Q: What does r²SCAN give for DyCuGe (P6₃mc, #186)?
A: The λ is 0.14, the relative contribution of the three lowest phonon branches to λ is 23 %, the Tc (superconducting, no 4f moments) is 0.00 K, the Tc (anisotropic gap, no 4f moments) is 0.00 K, the renormalized Sommerfeld coefficient γ0(1 + λep) is 1.2 mJ/(K² mol of formula units) and the N_↑(EF) + N_↓(EF) is 0.15 per eV per atom.

Q: What does r²SCAN give for Rb2VOF5 (I4mm)?
A: The stiffness coefficient c11 is 32.5 GPa, the stiffness coefficient c12 is 13.8 GPa, the stiffness coefficient c13 is 14.8 GPa, the stiffness coefficient c33 is 28.5 GPa, the stiffness coefficient c44 is 8.5 GPa and the stiffness coefficient c66 is 7.1 GPa.

Task: estimate the PBEsol+DMFT result for FeCoC (P2₁2₁2, #18) (2 + 2 superlattice).
Answer: largest long-lived d-shell local moment in the paramagnetic state 0.817 μ_B, maximum equal-time d-shell moment 1.898 μ_B and quasiparticle mass renormalization 1.899

Q: What does r²SCAN give for Sc2SiO5 (I41/amd)?
A: The stiffness coefficient c11 is 360 GPa, the stiffness coefficient c12 is 121 GPa, the stiffness coefficient c13 is 114 GPa, the stiffness coefficient c33 is 230 GPa, the stiffness coefficient c44 is 98.3 GPa and the stiffness coefficient c66 is 91.4 GPa.

Task: estimate the r²SCAN result for CsCa(NO₂)₃ (R3, #146).
Answer: one-dimensional rms displacement of Cs atoms at 0 K 0.048 Å, one-dimensional rms displacement of Ca atoms at 0 K 0.052 Å, one-dimensional rms displacement of N atoms at 0 K 0.070 Å and one-dimensional rms displacement of O atoms at 0 K 0.079 Å

Q: What does r²SCAN give for the (0001) surface of YbZnIn (P6₃/mmc, #194) (terminated by ZnIn over Yb)?
A: The workfunction is 4.20 eV.

Q: What does B1WC give for C₆H₁₈AlCl₃N₂ (Pnma, #62) (+2% uniaxial strain along [100], other dimensions held)?
A: The calculated min. direct gap is 7.341 eV.

Task: estimate the r2SCAN shifted to the HSE06 gap result for TbYAg₂Se₄ (Cmm2, #35).
Answer: refractive index n along [100] at λ = 589 nm 3.07, refractive index nb at 589 nm 3.07 and refractive index along the c axis at 589 nm 3.03

Q: What does r²SCAN give for Sr3CoN3 (P63/m)?
A: The V/N is 18.9 A^3/atom.

Q: What does r²SCAN give for RaSiO₃ (P2₁2₁2₁, #19)?
A: The avg. Bader charge (Ra) is 1.69 e, the avg. Bader charge (Si) is 3.30 e and the avg. Bader charge (O) is -1.66 e.

Q: What does r²SCAN give for MoPd₂Au₂ (P3̄m1, #164)?
A: The avg. Bader charge (Mo) is 0.58 e, the avg. Bader charge (Pd) is -0.23 e and the avg. Bader charge (Au) is -0.07 e.

Q: What does r2SCAN+U give for BaSrMnWO₆ (F4̄3m, #216)?
A: The electron effective mass for density of states calculations is 4.4 m_0, the effective density of states in the conduction band at room temperature is 2.3e+20 per cm³, the energy difference from the first conduction band to the next with the same spin is 0.24 eV, the mh* is 10 m_0, the valence-band density-of-states effective mass is 16 m_0 and the Nv at room temperature is 1.7e+21 per cm³.